DFT-r2SCAN predicts that Ti6InSn(100) surface in Amm2 (Ti3Sn termination above Ti3In) has a WF of 4.1 eV.
PET-OMat-S (machine-learned potential) gives RbKLiAs in P21/m a formation energy of -0.4 eV atom⁻¹.
DFT-r2SCAN gives LaRh2B2N in I4/mmm a formation energy of -1.1 eV atom⁻¹.
DFT-r2SCAN predicts that TaNi4P2 in P42/mnm has a cell volume per atom of 12 Å³/atom.
DFT-PBEsol predicts that In4Cu4BiSb3 in P-43m has a cell volume per atom of 22 Å³/atom.
DFT-r2SCAN predicts that V6ReOs in P4/mmm has a real permittivity ε′ at 633 nm of 1.2 and an imaginary permittivity ε″ at 633 nm of 26.
DFT-r2SCAN gives the (Cu_Ti + Ti_Cu) defect complex in TiCu4 in Pnma (charge: 0) an energy cost of swapping two nearby atoms of 0.93 eV.
r2SCAN with spin–orbit coupling predicts that AgCu2NbSe4 in P-42m has an intrinsic Seebeck coefficient at 900 K of 161 μV K⁻¹.
r2SCAN with HSE06 band edges gives a Sr vacancy defect in Sr3SbBO3 in P63/mmc (2b site (0, 0, 0.25)) (remark: further charges may be stable) a number of singly occupied orbitals in the -1 charge state of 1 and a number of singly occupied orbitals in the -2 charge state of 0.00.
DFT-r2SCAN gives BiGaAsO6 in P-31c a per-atom electron population of the occupied O(2p) states of 4.9 and a normalized first moment of the occupied O 2p projected density of states about E_F of -3.27 eV.
DFT-PBEsol predicts that Au9CuAg2 in Cmmm (under 8 GPa pressure) has a cell volume per atom of 16 Å³/atom.
DFT-r2SCAN predicts that V2CoIrGe2 in Pm has an electron effective mass in a direction tilted 3 degrees from the c axis of 0.51 m_0 and an effective electron mass m*_e (⊥ to that direction) of 0.49 m_0.
DFT-r2SCAN gives the (110) surface of MnP4 in Cc (ending in half a plane of P over P and MnP, from the bulk band edges) a surface IP of 5.1 eV.
DFT-r2SCAN predicts that orthorhombic AgTaO3 in Cmcm has an electron density-of-states effective mass of 0.86 m_0, a CB effective density of states at 300 K of 2e+19 per cm³, an energy offset of the second conduction band from the first of 0.01 eV, a hole effective mass of 2.4 m_0, a hole density-of-states effective mass of 2.5 m_0 and a valence band effective density of states N_v at 300 K of 1e+20 per cm³.
DFT-r2SCAN gives Tl2Mo2O7 in P-1 a cell volume per atom of 17 Å³/atom.
DFT-r2SCAN gives Ti4Ga2AlGe5 in I-4m2 a real permittivity ε′ at 633 nm of 9.9 and an imaginary permittivity ε″ at 633 nm of 24.